Calculated properties

r2SCAN gives the 119Sn Mössbauer spectrum of ordered SrAu2Sn0.5Ge1.5 (P-4m2) a Sn isomer shift δ (vs. CaSnO3 or SnO2) of 2.11 mm/s, a QS(Sn) of 0.95 mm/s, an electric field gradient Vzz at Sn of -11.4 ×10²¹ V/m² and a Sn-site field-gradient asymmetry parameter of 0.00.
r2SCAN gives Y3Ir2Ge4 (C2/m) a formation enthalpy of -0.91 eV atom⁻¹.
r2SCAN gives Mg5Au6Ga (Immm) (remark: metallic, and in good metals electrons carry most of the heat) a ratio of bulk modulus to shear modulus of 3.30, a speed of longitudinal sound waves of 3.50 km s⁻¹, a shear wave velocity of 1.63 km s⁻¹, an average elastic wave velocity vm of 1.83 km s⁻¹, a Debye temperature of 211 K and a minimum lattice thermal conductivity of 0.56 W/(m K).
r²SCAN+rVV10 gives PaSb2 (P4/nmm) a calculated Eg^SOC of 0.00 eV.
HSE06 predicts that BaMg2S3 (Immm) has a calculated direct band gap of 3.34 eV.
r2SCAN predicts that Cu2MgSiSe4 (Pmn2_1) (T = 300 K) has a lattice thermal conductivity along the a axis of 3.7 W/(m K), a b-axis lattice thermal conductivity of 3.1 W/(m K) and a κL along c of 3.6 W/(m K).
r²SCAN with HSE06 band edges gives a chromium substitutional on lithium in LiAlGe (F-43m) (remark: further charges may be stable) a N_unpaired (q = 0) of 5.
r2SCAN predicts that CsV2TeO8 (P-3) has a Fermi-level DOS projected onto V 3d orbitals (per eV per V atom) of 0.74, a Fermi-level DOS projected onto Te 5s orbitals (per eV per Te atom) of 0.87, a Fermi-level DOS projected onto Te 5p orbitals (per eV per Te atom) of 0.008 and a Fermi-level DOS projected onto O 2p orbitals (per eV per O atom) of 0.17.
r2SCAN predicts that NaScGaZr2N5 (R3m) has a ρ of 5.22 g/cm³, an energy above the lowest-energy combination of other phases of 48 meV/atom and a cohesive energy per atom of 5.80 eV atom⁻¹.
r2SCAN gives Sc4GaGeN2 (P-6m2) an optical absorption per unit volume of a small spherical particle in water between 400 and 700 nm of 21 μm²/μm³ and an optical absorption per unit volume of a small spherical particle in water between 700 and 1350 nm of 4.8 μm²/μm³.
r²SCAN+rVV10 predicts that C20H34N2NiO4P2S4 (P-1) has a depth of the other spin channel's band edge below the valence band maximum of 0.66 eV and an opposite-spin CBM relative to the overall CBM of 0.52 eV.
r²SCAN+rVV10 predicts that Cs2SrThSe4 (P2/m) has an elastic stiffness constant C11 of 58.4 GPa, an elastic stiffness constant C12 of 17.9 GPa, an elastic stiffness constant C13 of 21.5 GPa, an elastic stiffness constant C22 of 64.0 GPa, an elastic stiffness constant C23 of 22.3 GPa and an elastic stiffness constant C33 of 61.6 GPa.
RPA+ on HSE06's orbitals gives S_i diffusion in β-Ga2O3 (charge state +2) (remark: this method missed its lab check) a migration energy along the [0 1 0] direction of 0.85 eV.
r2SCAN gives a (112) slab of AgPtF6 (P-1) (outermost layer F, subsurface F and 4 F) an E_surf of 0.27 J/m2.
r²SCAN + SOC predicts that BiMgO3 (Pnma) (remark: The undoped crystal's own electrons and holes change the coefficient by 10 μV/K or more up to 10²¹ per cm³ at 300 K, up to 10²¹ at 600 K and up to 10²¹ at 900 K, and the second set's often at heavier doping and lower temperature too. Those values hang on the overlap, and on giving electrons and holes the same relaxation time. r2SCAN can close a real gap. HSE06 gives these bands no gap) has a σc/τ (undoped, 300 K) of 10 ×10¹⁸ per Ω m s, a σc/τ (undoped, 600 K) of 18 ×10¹⁸ per Ω m s and a σc/τ (undoped, 900 K) of 23 ×10¹⁸ per Ω m s.
r²SCAN + SOC gives Cu2CdSnSe3S (Cm) (remark: The undoped crystal's own electrons and holes change the coefficient by 10 μV/K or more up to 10¹⁹ per cm³ at 300 K, up to 10²⁰ at 600 K and up to 10²⁰ at 900 K, and the second set's often at heavier doping and lower temperature too. Those values, of which some even have their sign reversed, hang on the gap, and on giving electrons and holes the same relaxation time. r2SCAN usually makes a gap too narrow. HSE06 gives these bands a gap of 0.71 eV) a S_undoped(300 K) with DOS scattering of -81 uV/K, a S_undoped(600 K) with DOS scattering of -47 uV/K and a S_undoped(900 K) with DOS scattering of -37 uV/K.
HSE06 predicts that Lu4Hf3O12 (P-1) has a calculated direct band gap of 6.14 eV.
r2SCAN predicts that Bi2SSe2 (R-3m) (remark: doubtful: it includes the strain energy of another functional's geometry) has a formation enthalpy of -0.43 eV atom⁻¹.
r2SCAN gives Rh2GaSn (P4/mmm) an electric field gradient Vzz at Sn of -11.0 ×10²¹ V/m² and a Sn-site field-gradient asymmetry parameter of 0.00.
r²SCAN with HSE06 band edges predicts that a hydrogen interstitial defect in Ba2ScO3F (I4mm) (defect formation energy minimized over growth conditions) has a defect formation energy at mid-gap of 1.45 eV.
PBEsol predicts that CsNa2VSe4 (I-42m) has an elastic stiffness constant C33 of 26.25 GPa, an elastic stiffness constant C44 of 3.88 GPa, a Hill-averaged Poisson ratio of 0.369, a longitudinal wave velocity of the polycrystalline aggregate of 2.741 km s⁻¹, an aggregate shear-wave velocity VS of 1.248 km s⁻¹ and a Debye temperature derived from elastic moduli of 133.5 K.
PBEsol predicts that a (100) slab of YMnVSi2 (I-4m2) (3.8 Å thick film) (remark: doubtful) has a net magnetic moment μ of 0.05 μ_B/atom.
r²SCAN+rVV10 predicts that AgPbI3 (Cmc2_1) has an E above hull of 30 meV/atom, a cohesive energy per atom of 2.64 eV atom⁻¹, a ρ of 5.87 g/cm³ and a spin-orbit-corrected formation energy per atom of -0.460 eV atom⁻¹.
r2SCAN gives WIr2 (Pnma) a ⟨V_Bader⟩(W) of 12.4 Å^3 and a ⟨V_Bader⟩(Ir) of 15.8 Å^3.